DFT results

hexagonal NaCuAs (P63/mmc); SevenNet-l3i5 (machine-learned potential); unit-cell volume (6 atoms) 124.4 Å³
monoclinic CsKMn3S4 (C2/m); r²SCAN; unit-cell volume 905.0 Å³; number of formula units Z 4
monoclinic ordered Sc0.625In0.25Ga0.125N (Cm); PET-OMAD-S+D3(BJ) (machine-learned potential); unit-cell volume (32 atoms) 353.0 Å³; volume per atom 11.03 Å³
Na2WTcO6 (P21/c); r²SCAN; unit-cell volume (20 atoms) 225.8 Å³
W2Al2S5O3 (P1); HSE; unit-cell volume 197.6 Å³; number of formula units Z 1
trigonal MgMn2Se2S (P3m1); r²SCAN; unit-cell volume 289.8 Å³; number of atoms in the cell 12
tetragonal Sn2(PO4)F (P-421m); r2SCAN+rVV10; unit-cell volume (16 atoms) 265.4 Å³
Cs2ZrMoO6 (Fm-3m); r²SCAN; unit-cell volume (Z = 4) 570.8 Å³
tetragonal Sc4CSb2 (I4/mmm); r²SCAN; unit-cell volume (Z = 2) 293.0 Å³; volume per atom 20.93 Å³
In2WO5 (P21/c); r²SCAN; unit-cell volume (Z = 4) 428.2 Å³
Sb4Te3Se3 (Cm); PET-OMAD-S (machine-learned potential); unit-cell volume 577.4 Å³; number of formula units Z 2
orthorhombic Sr2CaMgCl8 (Cmmm); HSE; unit-cell volume (Z = 2) 704.3 Å³